Computed values

compound & symmetry & method & remark & result \\
\hline
C$_{15}$H$_{13}$BrCl$_2$N$_2$O$_3$ & P-1, no. 2 & r2SCAN+rVV10 & - & volume 10.4 Å³ per atom \\
I41/amd MoB(001) on Pm-3m SrZrO3(100) & - & r2SCAN+rVV10 & - & shortest distance across 2.14 Å; interface dipole 1.36 eV \\
Ti$_6$Mn$_5$Fe & Immm, no. 71 & r²SCAN & - & resistivity times mean free path along worst axis 10.6 ×10⁻¹⁶ Ω m²; spin polarisation of current -28 % \\
LiH2PO3 & Pna21 & r²SCAN & - & isochoric specific heat at 298 K 1.03 J/(g K) \\
VFe$_4$Ir & F-43m, no. 216 & r2SCAN+SOC & - & orbital moments (spins along a, V) -0.091 μB; orbital moments (spins along a, Fe) 0.091 μB; orbital moments (spins along a, Ir) 0.126 μB \\
Fm-3m Rb2O(111) on I-42d ZnSiAs2(110) & - & r2SCAN+rVV10 with HSE06 band edges & - & valence offset (film less substrate) 0.31 eV; conduction offset (film less substrate) 1.36 eV \\
Ti3Te2Se2 & C2/m & r²SCAN & - & energy of formation -1.12 eV per atom \\
Na$_2$Ni$_2$NpSe$_4$ & P-1, no. 2 & r²SCAN & - & volume 22.1 Å³ per atom \\
Ba$_2$NdRuO$_6$ & C2/m, no. 12 & r²SCAN & - & net moment without 4f moments 0.00 μB per formula unit \\
SrGeO3 & C2/c & r²SCAN & - & isochoric specific heat at 298 K 0.463 J/(g K) \\
MoPt14Cu & P4/mmm & r²SCAN & - & field gradient's asymmetry (Mo) 0.00; field gradient Vzz (Cu) 0.76 ×10²¹ V/m²; field gradient's asymmetry (Cu) 0.00 \\
Na$_2$VO$_3$ & Pnma, no. 62 & Boltzmann equation in r2SCAN & without scattering by spins & ratio of the lattice thermal conductivity in r2SCAN at 300 K in the best direction to that in the worst 1.95; lattice thermal conductivity in r2SCAN at 300 K in the worst direction 2.19 W/(m K); mean lattice thermal conductivity at 300 K by the Boltzmann equation in r2SCAN 2.98 W/(m K) \\